When Ca3Fe6Sn2O16 (Pm) is calculated with r²SCAN+U shifted to the HSE06 gap, the computed onset–gap separation (E_onset − E_gap) is 0.57 eV, the direct absorption onset at α = 10 μm⁻¹ is 3.78 eV, the direct absorption coefficient at 589 nm is 0.00 per μm and the ideal solar conversion efficiency of a 0.5 micron thick PV cell without phonon-assisted absorption is 3.3 %.

We ran HSE06 hybrid DFT on MoPd7 (P-6m2) and found that its elastic stiffness constant C33 is 349.6 GPa, its elastic stiffness constant C44 is 42.59 GPa, its ν_H is 0.362, its longitudinal acoustic velocity (polycrystalline average) is 4.901 km/s, its aggregate shear-wave velocity V_S is 2.276 km/s and its Debye temperature (elastic) is 310.9 K.

When the 155Gd Mössbauer spectrum of Rb5GdO4 (Pmmn) is calculated with r²SCAN+rVV10, the δ(Gd) relative to the SmPd3 source is 0.34 mm/s, the Mössbauer quadrupole coupling of gadolinium is 4.36 mm/s, the principal component of the electric field gradient at the gadolinium site is 9.91 ×10²¹ V/m² and the asymmetry parameter of the electric field gradient at Gd is 0.37.

We ran r2SCAN meta-GGA on Mg3Rh2ZnIn3 (P-62m) and found that its per-atom electron population of the occupied In(5p) states is 2.7 and its occupied In 5p band center relative to the Fermi level is -3.27 eV.

We ran r²SCAN+rVV10 on amorphous Zr64Ti36 oxide (remark: a learned potential made the glass; this method failed its lab check; its conductivities tend to be low) and found that its Allen–Feldman thermal conductivity κ_AF at T = 100 K is 0.507 W m⁻¹ K⁻¹, its Allen–Feldman thermal conductivity κ_AF at T = 150 K is 0.739 W m⁻¹ K⁻¹, its Allen–Feldman thermal conductivity κ_AF at T = 200 K is 0.906 W m⁻¹ K⁻¹, its Allen–Feldman thermal conductivity κ_AF at T = 250 K is 1.02 W m⁻¹ K⁻¹, its Allen–Feldman thermal conductivity κ_AF at T = 400 K is 1.21 W m⁻¹ K⁻¹ and its Allen–Feldman thermal conductivity κ_AF at T = 500 K is 1.27 W m⁻¹ K⁻¹.

When BiScCl6 (C2) is calculated with r²SCAN+rVV10, the energy above the convex hull is 15 meV atom⁻¹, the cohesive energy per atom is 3.68 eV/atom, the mass density is 3.42 g/cm^3 and the E_form (SOC) is -1.800 eV/atom.

When LiTl (Cmce) is calculated with r2SCAN meta-GGA, the real part of the dielectric function at 633 nm is -17 and the imaginary dielectric function ε_2(633 nm) is 21.

When VNi2Zn (P4/mmm) is calculated with r2SCAN meta-GGA, the elastic stiffness C11 is 338 GPa, the elastic stiffness C12 is 89.1 GPa, the elastic stiffness C13 is 158 GPa, the elastic stiffness C33 is 270 GPa, the elastic stiffness C44 is 129 GPa and the elastic stiffness C66 is 45.3 GPa.

When YAg3S2Cl2 (R-3m) is calculated with r2SCAN meta-GGA, the magnetic moment is 0.00 μB per atom.

When Sc2InC MAX phase is calculated with r²SCAN+rVV10, the enthalpy of formation is -0.69 eV/atom.

We ran r²SCAN+rVV10 on CaHfZnSb3 (P21/m) and found that its absolute value of the nuclear quadrupole coupling constant of hafnium is 608 MHz, its Hf NQR frequency ν_NQR (highest line) is 125 MHz, its principal component of the electric field gradient at the zinc site is 2.07 ×10²¹ V/m², its asymmetry parameter of the electric field gradient at Zn is 0.71, its absolute value of the nuclear quadrupole coupling constant of zinc is 6.09 MHz and its Zn NQR frequency ν_NQR (highest line) is 1.69 MHz.

When a GeSe/WS2 van der Waals heterostructure is calculated with r²SCAN+rVV10 with HSE06 band edges, the barrier height for electrons going from WS2 to GeSe is 0.601 eV.

We ran r2SCAN meta-GGA on La2PtCu (Amm2) ((100) biaxial strain, ε = -1.2%) and found that its minimum optical phonon frequency ω_min at the Γ point (imaginary modes negative) is 71.49 cm^-1.

When TiCu2 (Cmcm) is calculated with r2SCAN meta-GGA, the elastic stiffness C44 is 20.6 GPa, the elastic stiffness C55 is 64.0 GPa and the elastic stiffness C66 is 66.6 GPa.

We ran r2SCAN meta-GGA on Sc5Co2In2Ga (P4/mbm) and found that its Sc–Co nearest-neighbor distance is 2.51 Å, its Sc–Ga nearest-neighbor distance is 2.88 Å and its Co–In nearest-neighbor distance is 3.05 Å.

When Sr3CrSb2O9 (P-3m1) is calculated with r²SCAN+U, the shear modulus of elasticity is 95.2 GPa, the Young's modulus is 238 GPa, the Poisson ratio is 0.25, the mass density is 5.98 g/cm^3, the bulk modulus under hydrostatic loading is 160 GPa and the universal anisotropy index (5G_V/G_R + K_V/K_R − 6) is 0.05.

We ran r²SCAN+rVV10 on TlGaGeTe3 (Cmcm) and found that its Ga–Te nearest-neighbor distance is 2.59 Å, its Ge–Te nearest-neighbor distance is 2.97 Å and its Tl–Te nearest-neighbor distance is 3.48 Å.

We ran r2SCAN meta-GGA on MgB9N (R-3m) and found that its energy separation between the two highest valence bands is 0.61 eV.

When CaPd (Cmcm) is calculated with r2SCAN meta-GGA, the (ρλ)_max (worst transport axis) is 49.1 ×10⁻¹⁶ Ω m².

When a (010) slab of Ta2NbP (Cmcm) (9.6 Å thick film) is calculated with PET-OMAD-S (machine-learned potential), the surface energy σ is 2.49 J m-2.

When AgAlP2Se6 (C2) is calculated with GW (G₀W₀@r²SCAN), the computed E_gap is 2.18 eV. As measured, AgAlP2Se6 (monoclinic) has a band gap of 2.42 eV.

When SrMgS2O8 (R-3) ((0001) biaxial strain, ε_∥ = +3%, ε_⊥ = 0) is calculated with GGA-PBEsol, the minimum optical phonon frequency ω_min at the Γ point (imaginary modes negative) is 53.39 cm^-1.

When Ag2Sn3Te4 (C2/m) is calculated with r²SCAN+rVV10, the shear modulus of elasticity is 21.2 GPa, the Young's modulus is 53.4 GPa, the Poisson ratio is 0.26, the mass density is 6.91 g/cm^3, the bulk modulus under hydrostatic loading is 35.5 GPa and the universal anisotropy index (5G_V/G_R + K_V/K_R − 6) is 2.6.

We ran r²SCAN+rVV10 on ZrBi2 (C2/m) and found that its ε_2 at 3 eV excluding the intraband (Drude) term is 19 and its ε_2 at 5 eV excluding the intraband (Drude) term is 11.

We ran DFT-LDA on a (110) film of ScPt2In (about 9 Å thick, with Mg for the outermost In) and found that its work function φ is 4.23 eV.

When elpasolite cesium silver bismuth chloride (using the r2SCAN-rVV10 relaxed structure) is calculated with B3LYP, the computed E_gap is 3.10 eV. Experiment gives it a band gap of 2.77 eV (elpasolite (double perovskite), powder, indirect).

We ran SevenNet-0 (machine-learned potential) on LuFCl2 (C2/c) and found that its minimum optical phonon frequency ω_min at the Γ point (imaginary modes negative) is 61.24 cm^-1.

We ran r²SCAN+rVV10 on Sr2BiInS5 (Cmc21) and found that its atomic volume is 24.9 Å³ per atom.

When a sheet of WSTe (bilayer, parallel stacking, S over Te) is calculated with r²SCAN+D3(BJ), the adhesion energy between the two layers is 0.308 J m-2.

When Zr3Ni6Ge5 (Pmmn) is calculated with r2SCAN meta-GGA, the D(E_F) is 0.44 per eV per atom.

We ran r²SCAN shifted to the HSE06 gap on CaP7 (P2_1/c) and found that its refractive index in the long-wavelength limit is 3.18, its optical dielectric constant is 10.1, its refractive index at a wavelength of 589 nm is 3.92, its Δn(λ → ∞) is 0.371, its optical anisotropy Δn (589 nm) is 0.795 and its direct absorption onset at α = 1 μm⁻¹ is 1.98 eV.

When a F_O center in Bi6SeO12 (R-3) (at (0.04, 0.16, 0.89), Wyckoff 18f, μ_i from equilibrium with the crystal's decomposition phases) is calculated with r²SCAN with HSE06 band edges (remark: further charges may be stable), the E_form (E_F at midgap) is -0.19 eV.